compound & space group & functional & result \\
\hline
CdAg & P4/mmm, tetragonal & GGA-PBEsol & unit cell volume (Z = 1) 36.29 Å³ \\
LiInGaAsTe2 & Imm2, orthorhombic & r2SCAN+rVV10 & unit cell volume (Z = 2) 345.1 Å³ \\
BaHfS3 (barium hafnium sulfide) & R-3c, rhombohedral & MACE-MPA-0 (machine-learned potential) & unit cell volume (hexagonal axes) 744.0 Å³; number of atoms in the cell 30 \\
HfTiNb2O8 & C222, orthorhombic & SevenNet-0 (machine-learned potential) & unit cell volume 318.4 Å³; number of formula units Z 2 \\
KCr3SeS4 & C2/m, monoclinic & r²SCAN & unit cell volume (Z = 4) 719.6 Å³ \\
rhombohedral antimony selenide & R-3m, rhombohedral & LDA & unit cell volume (hexagonal axes) 383.7 Å³; number of formula units Z 3 \\
Ge2Si5 & R3m, rhombohedral & PET-OMat-S (machine-learned potential) & unit cell volume (hexagonal axes, Z = 6) 892.5 Å³ \\
kermesite (Sb2OS2) & P-1 & rev-vdW-DF2 & unit cell volume (Z = 4) 436.8 Å³ \\
BaO (barium oxide) & P63/mmc, hexagonal & HSE06 & unit cell volume (4 atoms) 98.72 Å³; volume per atom 24.68 Å³ \\
Y4ZrIr2Si & I4/mcm, tetragonal & GGA-PBEsol & unit cell volume (32 atoms) 731.5 Å³; volume per atom 22.86 Å³ \\
C12H14N2O2Te4 & P21/c, monoclinic & r2SCAN+D3(BJ) & unit cell volume 871.4 Å³; number of atoms in the cell 68 \\
anti-K2NiF4-type K4OBr2 & - & optB86b-vdW & unit cell volume (14 atoms) 428.1 Å³ \\
Sr2Sn2As3Cl3 & Cm, monoclinic & rev-vdW-DF2 & unit cell volume (20 atoms) 553.6 Å³ \\
Ti2Pt3Cu3 & R32, rhombohedral & PET-OMat-S (machine-learned potential) & unit cell volume (hexagonal axes, 24 atoms) 349.1 Å³ \\
BaFeAm2S5 & I4/mcm, tetragonal & r²SCAN & unit cell volume (36 atoms) 826.2 Å³ \\
chalcopyrite silver indium selenide & I-42d, tetragonal & r2SCAN+D4 & unit cell volume 443.8 Å³; number of formula units Z 4 \\